Computed values

According to DFT-r2SCAN, Mn(La) in a-La₄₀O₆₀ (at.%) (mean over sites) (remark: the same calculation in HSE06 failed its lab check; a learned potential made the glass) has an ε(+/2+) − Ev of 0.50 eV, an ε(0/+) − Ev of 1.27 eV, an ε(-/0) − Ev of 2.26 eV and an ε(0/2+) − Ev of 0.89 eV.

According to r2SCAN+rVV10, CuK₂P₃S₉ in No. 14 has a 44 component of the elastic stiffness tensor in Voigt notation of 8.5 GPa, a 55 component of the elastic stiffness tensor in Voigt notation of 6.1 GPa, a 66 component of the elastic stiffness tensor in Voigt notation of 6.1 GPa, a 15 component of the elastic stiffness tensor in Voigt notation of 2.4 GPa, a 25 component of the elastic stiffness tensor in Voigt notation of -0.8 GPa and a 35 component of the elastic stiffness tensor in Voigt notation of 0.6 GPa.

At the r2SCAN+rVV10 level, Mn3AlTe6 in Pm shows a bulk modulus B0 of 30 GPa.

At the DFT-r2SCAN level, Ga₂Sr₃Ba₂ in No. 12 shows a saturation magnetic polarisation Js of 0.012 T and a spin polarization at EF of -63 %.

According to DFT (LDA), Zn₄W₂Ti₃Sc₃ in No. 139 has a D(E) averaged from about 0.4 eV below to about 0.4 eV above EF of 1.067 states/eV per atom, a spin polarization near EF of -0.14 % and a maximum local spin moment of 0.277 Bohr magnetons.

At the DFT-r2SCAN level, Cs3Pb2MgF9 in P-3m1 shows a distance to the convex hull of 3 meV per atom, a cohesive energy of the solid of 4.13 eV atom⁻¹, a density of 5.81 g/cm³ and a heat of formation with spin-orbit effects included of -2.930 eV atom⁻¹.

According to DFT-r2SCAN, MoY₃B₇ in No. 63 has an Y 4d partial density of states at the Fermi level per eV per Y atom of 0.24, a Mo 4d partial density of states at the Fermi level per eV per Mo atom of 0.51 and a B 2p partial density of states at the Fermi level per eV per B atom of 0.071.

At the DFT-r2SCAN level, Nb 3d in Nb₄Sr₅O₁₅ in No. 165 (reference: niobium, in space group 229) shows a binding energy with respect to the top of the valence band of 204.41 eV, a XPS chemical shift of 2.11 eV, a core-level shift in the initial-state approximation of 0.24 eV and a final-state relaxation component of ΔBE of 1.87 eV.

At the r2SCAN+rVV10 level, Fm-3m Ag(111) on P63/mmc NiAs(10-10) shows a W_sep of 1.70 J m-2, a d_min (film–substrate) of 2.56 Å and a junction contact potential of -0.468 eV.

At the DFT-r2SCAN level, Ba2Ti3Ta4O18 in P21/c shows an electric field gradient Vzz at Ba of 2.99 ×10²¹ V/m², an EFG asymmetry parameter η at the Ba site of 0.53, a Ba NQCC (absolute value) of 17.1 MHz and a position of the highest-frequency peak in the barium NQR spectrum of 8.92 MHz.

According to DFT-r2SCAN, the (010) surface of CrVO4-type VInO₄ (outermost layer half a layer of In, subsurface 2 O, from the bulk band edges) has a conduction band minimum below the vacuum level of 5.61 eV.

At the DFT-HSE06 level, the (0001) surface of Ru6Pt in R-3m (15.4 Å film) (remark: doubtful: it includes the strain energy of another functional's geometry) shows a surface formation energy of 2.64 J m-2.

At the DFT-r2SCAN level, Ru₃CaSr₄O₁₂ in No. 229 shows a formation energy of -2.20 eV atom⁻¹.

According to r2SCAN+rVV10, C₁₀H₈ClMnN₃O₂ in No. 2 has a Neel temperature of 2.6 K, a mean-field transition temperature TMF of 16 K and a Curie–Weiss θ of -16 K.

At the r2SCAN+rVV10 level, Fm-3m MgO(100) on F-43m ErNiSb(100) shows a W_sep of 0.81 J m-2, a d_min (film–substrate) of 2.00 Å and an interfacial dipole shift of -1.38 eV.

According to DFT-HSE06, Ba on Si's site in amorphous Si3N4 (remark: this method missed its lab check in oxides; a learned potential made the glass; only 2 of 6 sites gave a value) has a standard deviation of the site distribution of vertical levels for the -2 to -1 transition, referenced to the valence band top of 0.23 eV.